First-principles data

At the r²SCAN+rVV10 level, Li2Pb2NpO6 [P-3] shows a number of electrons in occupied 5f states per Np atom of 3.6, an occupied Np 5f band center relative to the valence band maximum of -1.61 eV, a number of electrons in occupied 2p states per O atom of 4.8 and an occupied O 2p band center relative to the valence band maximum of -2.44 eV.
According to DFT-r2SCAN, Sr2PtZn [P21/m] has a number of electrons in occupied 5d states per Pt atom of 9.5, an E_F-referenced center of mass of the occupied Pt 5d partial DOS of -3.00 eV, a number of electrons in occupied 3d states per Zn atom of 10 and an E_F-referenced center of mass of the occupied Zn 3d partial DOS of -7.48 eV.
According to DFT-r2SCAN, ZrRhIrPt [Pmmm] has a number of electrons in occupied 4d states per Zr atom of 3.0, an E_F-referenced center of mass of the occupied Zr 4d partial DOS of -3.28 eV, a number of electrons in occupied 4d states per Rh atom of 8.2, an E_F-referenced center of mass of the occupied Rh 4d partial DOS of -2.73 eV, a number of electrons in occupied 5d states per Ir atom of 7.9 and an E_F-referenced center of mass of the occupied Ir 5d partial DOS of -2.89 eV.
At the DFT-r2SCAN level, MgGaSi [Pnma] shows a number of electrons in occupied 4s states per Ga atom of 1.3, an E_F-referenced center of mass of the occupied Ga 4s partial DOS of -6.52 eV, a number of electrons in occupied 4p states per Ga atom of 2.3, an E_F-referenced center of mass of the occupied Ga 4p partial DOS of -4.64 eV, a number of electrons in occupied 3p states per Si atom of 3.3 and an E_F-referenced center of mass of the occupied Si 3p partial DOS of -3.61 eV.